Mg2NiAu (P4/mmm) by DFT-r2SCAN → spectral extent of optical hyperbolicity 0.00 eV, ⟨ε2^inter⟩ (800–2500 nm) 35